Computed values

At the PBEsol level, RuGa (space group Pnma) shows a volume of the conventional unit cell of 115.7 Å³, a number of formula units Z of 4 and a volume per atom of 14.46 Å³.
According to r²SCAN+rVV10, ferroelectric tin thiohypodiphosphate has a volume of the conventional unit cell of 499.6 Å³, a number of formula units Z of 2 and a volume per atom of 24.98 Å³.
According to PET-MAD-S 1.6 (machine-learned potential), tetragonal Mg4AlSn (space group P4/mmm) has a volume of the conventional unit cell of 150.4 Å³ and a number of atoms in the cell of 6.
According to rSCAN, monoclinic FrLi2AgS2 (space group C2/m) has a volume of the conventional unit cell of 397.7 Å³ and a number of atoms in the cell of 12.